First-principles data

Compound; Space group; Case; Theory; Result
LaCoSn5; P4/mmm; -; DFT (PBEsol); lowest optical-branch frequency at the BZ center (negative for an imaginary mode) 40.04 cm^-1
InAlBP3; P3m1; -; DFT (r2SCAN); lowest optical-branch frequency at the BZ center (negative for an imaginary mode) 66.85 cm^-1
HfPt3S8; P-3m1; -; rVV10; lowest optical-branch frequency at the BZ center (negative for an imaginary mode) 21.82 cm^-1
ZnRuGa; Pmmm; on the lattice of MgRuGa; DFT (r2SCAN); "lowest optical-branch frequency at the BZ center (negative for an imaginary mode) 92.94 cm^-1; EPC constant λ 0.325; mean free path of electrons at 300 K 10.10 nm"
SrLu2O4; Fd-3m; -; DFT (r2SCAN); "lowest optical-branch frequency at the BZ center (negative for an imaginary mode) 80.76 cm^-1; mean clamped-ion dielectric constant 3.603; directionally averaged long-wavelength refractive index 1.898; birefringence Δn (n_e − n_o) 0.000"
NiGaF6; R-3; -; CHGNet 0.3.0 (machine-learned potential); lowest optical-branch frequency at the BZ center (negative for an imaginary mode) 114.8 cm^-1
ZrScRh10; C2/m; -; DFT (r2SCAN); lowest optical-branch frequency at the BZ center (negative for an imaginary mode) 90.73 cm^-1
ZrTiAs2; P6_3mc; -; SevenNet-l3i5 (machine-learned potential); lowest optical-branch frequency at the BZ center (negative for an imaginary mode) 78.79 cm^-1
WCrSi3C5; P3m1; -; PET-OMat-S (machine-learned potential); lowest optical-branch frequency at the BZ center (negative for an imaginary mode) 74.70 cm^-1
Cd2Ga2S5; P-3m1; -; DFT-LDA; lowest optical-branch frequency at the BZ center (negative for an imaginary mode) 39.23 cm^-1
ZrVBi; I4/mmm; -; DFT (r2SCAN); lowest optical-branch frequency at the BZ center (negative for an imaginary mode) 77.64 cm^-1
PbSnSSe; P2/m; -; DFT-LDA; lowest optical-branch frequency at the BZ center (negative for an imaginary mode) -51.78 cm^-1
BaIrNiGa; R3m; -; hybrid DFT (HSE06); lowest optical-branch frequency at the BZ center (negative for an imaginary mode) 48.61 cm^-1
Ga2Al3O8; C2/m; +2% biaxial strain in the (010) plane, other dimensions held; DFT (r2SCAN); lowest optical-branch frequency at the BZ center (negative for an imaginary mode) 161.7 cm^-1
Sn5CdSe6; C2/m; -; PET-MAD-S 1.6 (machine-learned potential); lowest optical-branch frequency at the BZ center (negative for an imaginary mode) -42.98 cm^-1
lonsdaleite-type Sn; -; -1.5% biaxial strain in the (0001) plane, other dimensions held; DFT (PBEsol); lowest optical-branch frequency at the BZ center (negative for an imaginary mode) 23.91 cm^-1
LiHfIrGe; F-43m; +1.5% shear strain between [001] and [110]; DFT (PBEsol); "lowest optical-branch frequency at the BZ center (negative for an imaginary mode) 160.2 cm^-1; mean clamped-ion dielectric constant 16.83; directionally averaged long-wavelength refractive index 4.102"
ScRuCoIn; F-43m; -; DFT (PBEsol); lowest optical-branch frequency at the BZ center (negative for an imaginary mode) 144.0 cm^-1
CuAl2AsS2; I-4m2; on the lattice of CuAl2AsSe2; DFT-LDA; lowest optical-branch frequency at the BZ center (negative for an imaginary mode) 78.87 cm^-1
Be2Cd2ZnTe5; R3m; -; hybrid DFT (HSE06); lowest optical-branch frequency at the BZ center (negative for an imaginary mode) 27.26 cm^-1
ZnAg3Zr4Bi4; I4mm; on the lattice of Mg3ZnZr4Bi4; DFT (r2SCAN); lowest optical-branch frequency at the BZ center (negative for an imaginary mode) 54.41 cm^-1
YZn2Ge; P4/mmm; +0.8% biaxial strain in the (001) plane; hybrid DFT (HSE06); lowest optical-branch frequency at the BZ center (negative for an imaginary mode) 60.83 cm^-1
Sc4S3O3; C2; -; DFT (r2SCAN); lowest optical-branch frequency at the BZ center (negative for an imaginary mode) 43.03 cm^-1
W5Ru3; P-4m2; -; DFT (PBEsol); lowest optical-branch frequency at the BZ center (negative for an imaginary mode) 84.26 cm^-1
K2PbSnP2; P3m1; -; DFT (PBEsol); lowest optical-branch frequency at the BZ center (negative for an imaginary mode) 34.09 cm^-1
In2Te; R-3m; -; DFT (PBEsol); lowest optical-branch frequency at the BZ center (negative for an imaginary mode) 46.84 cm^-1
Au3Pd2; I4/mmm; -; DFT (PBEsol); lowest optical-branch frequency at the BZ center (negative for an imaginary mode) 61.60 cm^-1
Li2CuSn; F-43m; -; PET-MAD-S 1.6 (machine-learned potential); lowest optical-branch frequency at the BZ center (negative for an imaginary mode) 144.6 cm^-1
Y2O2BrI; P4mm; +4.5% shear strain between [110] and [001]; HSE06+D3; lowest optical-branch frequency at the BZ center (negative for an imaginary mode) 54.46 cm^-1
K2Li4AsSb; Pmm2; -; PET-MAD-S 1.6 (machine-learned potential); lowest optical-branch frequency at the BZ center (negative for an imaginary mode) 76.73 cm^-1
In3GaSb4; P-4m2; -; hybrid DFT (HSE06); lowest optical-branch frequency at the BZ center (negative for an imaginary mode) 40.44 cm^-1
Hf2GeS4Se2; Cm; -0.5% uniaxial strain along [010]; SevenNet-0+D3(BJ) (machine-learned potential); lowest optical-branch frequency at the BZ center (negative for an imaginary mode) 52.76 cm^-1